wurtsalt ZrZnN₂ / Boltzmann equation in the hybrid HSE06 / κC/(κP + κC) at 300 K (phonon BTE, HSE06): 2.48 % / lattice thermal conductivity anisotropy ratio κ_max/κ_min at 300 K (BTE, HSE06): 1.07 / lattice thermal conductivity along the least conductive direction at 300 K (BTE, HSE06): 8.87 W m⁻¹ K⁻¹ / average frequency-normalised phonon broadening at 300 K at the HSE06 level: 3.0 % / average lattice thermal conductivity at 300 K from the Boltzmann transport equation (HSE06): 9.27 W m⁻¹ K⁻¹
La2S3 (Pnma) / Boltzmann equation in the hybrid HSE06 / κC/(κP + κC) at 300 K (phonon BTE, HSE06): 8.47 % / lattice thermal conductivity anisotropy ratio κ_max/κ_min at 300 K (BTE, HSE06): 1.98 / lattice thermal conductivity along the least conductive direction at 300 K (BTE, HSE06): 1.71 W m⁻¹ K⁻¹ / average frequency-normalised phonon broadening at 300 K at the HSE06 level: 2.1 % / directionally averaged HSE06 κL at 300 K: 2.43 W m⁻¹ K⁻¹; vs lab value: La2S3 (γ, Th3P4-defect structure, I-43d): thermal conductivity = 2.3 W/(m K)